First-principles data

NiTa2Te2O10 (space group P-1, no. 2) by r²SCAN+U and HSE06 → static relative permittivity 21.9
La6MgGe2Se14 (space group P3, no. 143) by r²SCAN and r²SCAN+rVV10 → static relative permittivity 16.3